Calculated properties

r2SCAN+rVV10 with HSE06 band edges run on hexagonal SrP(10-10) on top of cubic cadmium sulfide (110) finished: valence band offset E_v(SrP) − E_v(CdS) = 2.00 eV, conduction band offset E_c(SrP) − E_c(CdS) = 1.02 eV
r2SCAN+rVV10 with HSE06 band edges run on orthorhombic CaNb₂O₄(100) on top of tetragonal AlGaAs₂(100) [zincblende (110)] finished: valence band offset E_v(CaNb₂O₄) − E_v(AlGaAs₂) = 0.80 eV, conduction band offset E_c(CaNb₂O₄) − E_c(AlGaAs₂) = 1.14 eV
r2SCAN+rVV10 with HSE06 band edges run on monoclinic bismuth oxide (11-1) on top of trigonal magnesium bromide (0001) finished: valence band offset E_v(Bi₂O₃) − E_v(MgBr₂) = 2.25 eV
r2SCAN+rVV10 with HSE06 band edges run on Fm-3m NaCl(100) on Pnma CaSnO3(010) finished: valence band offset E_v(NaCl) − E_v(CaSnO₃) = -0.593 eV, conduction band offset E_c(NaCl) − E_c(CaSnO₃) = 1.88 eV
r2SCAN+rVV10 with HSE06 band edges run on orthorhombic Sr₃GeO(100) on top of cubic barium zirconate (110) finished: valence band offset E_v(Sr₃GeO) − E_v(BaZrO₃) = 4.57 eV, conduction band offset E_c(Sr₃GeO) − E_c(BaZrO₃) = 0.550 eV
r2SCAN+rVV10 with HSE06 band edges run on tetragonal zirconia(101) on top of monoclinic vanadium pentoxide (001) finished: valence band offset E_v(ZrO₂) − E_v(V₂O₅) = 1.47 eV, conduction band offset E_c(ZrO₂) − E_c(V₂O₅) = 4.33 eV
r2SCAN+rVV10 with HSE06 band edges run on Fm-3m PbS(110) on I-42d CuAlTe2(110) finished: valence band offset E_v(PbS) − E_v(CuAlTe₂) = -0.10 eV
r2SCAN+rVV10 with HSE06 band edges run on tetragonal Ca₄P₂O(001) on top of tetragonal InGaAs₂(100) [zincblende (110)] finished: valence band offset E_v(Ca₄P₂O) − E_v(InGaAs₂) = -0.464 eV, conduction band offset E_c(Ca₄P₂O) − E_c(InGaAs₂) = 1.01 eV